crystal & space group & functional & wavelength (dip in reflectance) [nm] & reflectance (dip in reflectance) [%] \\
\hline
BaCu$_{2}$GaSn & P4/nmm & r2SCAN meta-GGA & 410 & 41 \\
TmTe2 & P4/nmm & r²SCAN+rVV10 & 560 & 25 \\
V3Al & P4/mmm & r2SCAN meta-GGA & 440 & 48 \\
ScPdZn$_{3}$ & Pm-3m & r2SCAN meta-GGA & 430 & 36 \\
Ag$_{5}$Au$_{6}$Zn & C2/m & r2SCAN meta-GGA & 420 & 35 \\
YScRhIr & F-43m & r2SCAN meta-GGA & 430 & 29 \\
SrCa$_{2}$Ga$_{3}$ & Cmmm & r2SCAN meta-GGA & 500 & 48 \\
PdSn$_{4}$P$_{2}$ & P2/m & r²SCAN+rVV10 & 460 & 43 \\
Chevrel-phase NaMo$_{6}$Se$_{8}$ & - & r2SCAN meta-GGA & 460 & 36 \\
Pt$_{5}$AlSn & P4/mmm & r2SCAN meta-GGA & 540 & 60 \\
GaSnGe$_{2}$ & I-42d & r2SCAN meta-GGA & 540 & 28 \\
NiPtO$_{4}$ & I4$_{1}$md & r²SCAN+U & 520 & 19 \\
Ba$_{3}$Cu$_{2}$Si$_{4}$ & C2/m & r2SCAN meta-GGA & 510 & 32 \\
BaZr$_{4}$Te$_{8}$ & R-3m & r²SCAN+rVV10 & 530 & 18 \\
HoSe2 & P4/nmm & r2SCAN meta-GGA & 470 & 16 \\
ScMg$_{4}$ & I4/m & r2SCAN meta-GGA & 520 & 60 \\
Sc$_{3}$Zr$_{3}$IrTe$_{2}$ & P-62m & r2SCAN meta-GGA & 470 & 38 \\
ScPd$_{6}$Tl & P4/mmm & r2SCAN meta-GGA & 500 & 56 \\
SrGa$_{3}$Ge & I4mm & r2SCAN meta-GGA & 690 & 59 \\
MgHfPt$_{6}$ & P4/mmm & r2SCAN meta-GGA & 700 & 52 \\
YAg$_{6}$Al$_{6}$ & Immm & r2SCAN meta-GGA & 520 & 57 \\
bcc Fe & Im-3m & r2SCAN meta-GGA & 410 & 45 \\
SrP$_{2}$ & P2$_{1}$/m & r2SCAN meta-GGA & 560 & 25 \\
HfNb$_{2}$B$_{6}$ & P6/mmm & r2SCAN meta-GGA & 410 & 38 \\